DFT results

BaSrPtGe [R3m, #160] by r²SCAN+rVV10 => lightness (L*) 73, CIELAB a* 6, CIELAB yellow-blue coordinate b* 18, CIELAB chroma C* 19
TiHfSb [I4mm, #107] by PBEsol => volume per atom 19.4 Å3/atom
pyrite-type platinum dinitride, +1% [001] uniaxial strain by mTASK => calculated E_gap 1.71 eV
Bi2Zn3O6 [I-43m] by r²SCAN => volume per atom 17.7 Å3/atom
theta-Al2O3 [C2/m], F on O's site next to Mg on Al's site by r²SCAN => metastable charge-state transition level (-1/-2) referenced to the VBM 5.33 eV
Nb2CuZn [P4/mmm, #123] by r²SCAN => absolute value of the nuclear quadrupole coupling constant of copper 16.4 MHz, Cu NQR frequency ν_NQR (highest line) 8.22 MHz, Vzz(Zn) -3.24 ×10²¹ V/m², EFG asymmetry (Zn) 0.00, absolute value of the nuclear quadrupole coupling constant of zinc 9.56 MHz, Zn NQR frequency ν_NQR (highest line) 2.87 MHz
Cd3Zn3S2Se4 [P3m1, #156], +0.8% [1-100] uniaxial strain by optB86b-vdW+U => calculated E_gap 0.78 eV
Fr2KBiF6 [Fm-3m, #225] by r²SCAN => energy above the ground-state hull 0.0 meV atom⁻¹, ρ_calc 5.97 g/cm^3, SOC-corrected formation energy -2.772 eV per atom